DFT results

With r2SCAN+D4, we obtain for Ba4SeTe3 (Pmmm) a unit cell volume of 334.3 Å³ and a number of atoms in the cell of 8.

With r2SCAN, we obtain for PaTeClO6 (Imma) a unit cell volume of 654.1 Å³ and a number of formula units Z of 4.

Calculations on Sc2MgAl (P4/mmm) with r2SCAN yield a cell volume V (4 atoms) of 84.32 Å³ and a volume per atom of 21.08 Å³.

Calculations on thortveitite-type Sc2Ge2O7 (C2/m) with HSE06 yield a unit cell volume (Z = 2) of 274.0 Å³.

With r2SCAN, we obtain for YAM (Y4Al2O9) a unit-cell volume (60 atoms) of 815.4 Å³.

Calculations on Eu2IF3 (P-3m1) with r2SCAN yield a cell volume V of 119.1 Å³, a number of atoms in the cell of 6 and a volume per atom of 19.85 Å³.

Calculations on TaAs (I41md) with LDA yield a unit cell volume of 134.0 Å³ and a number of atoms in the cell of 8.

Calculations on MoB3 (C2/m) with HSE03+SOC yield a volume of the conventional unit cell (Z = 4) of 134.5 Å³.